DFT results

formula	symmetry	method	result
sudburyite (PdSb)	-	PET-OMAD-S (machine-learned potential)	conventional cell volume (Z = 2) 80.68 Å³
Li₂TlNO₄	I4̄2m, no. 121	r²SCAN+D3(BJ)	conventional cell volume (16 atoms) 181.6 Å³
TaV₂W₃	P4/mmm, no. 123	r²SCAN	conventional cell volume 91.44 Å³; number of atoms in the cell 6
Ga₂Sc₂AlN₅	R3m, no. 160	PBEsol	conventional cell volume (hexagonal axes) 296.7 Å³; number of formula units Z 3